| crystal | symmetry | case | theory | remark | result |
|---|---|---|---|---|---|
| Sn3ZnBa2 | Fmmm | - | DFT-r2SCAN | - | mean Bader charge (Ba) 1.25 e; mean Bader charge (Zn) -0.22 e; mean Bader charge (Sn) -0.76 e |
| In2AuAgPd2Zr2 | P-4m2 | - | DFT-r2SCAN | - | colour CIELAB (L*) 70; colour CIELAB (a*) 1; colour CIELAB (b*) 1; colour CIELAB (C*) 2 |
| Zn7Sr2 | R-3m | - | DFT-r2SCAN | - | density 5.98 g/cm³; energy above competing phases 46 meV/atom; cohesive energy 1.75 eV/atom; states at Fermi level 0.40 per eV per atom |
| molybdenite (moly disulfide) | P6_3/mmc | complex formed by a vacancy on the Mo sublattice and S-site N | DFT-HSE06 | N_S–v_Mo can rearrange into a lower defect | binding energy (positive if they attract) (Fermi level at the valence band's top) 0.63 eV; binding energy (positive if they attract) (between neutral defects) 0.63 eV |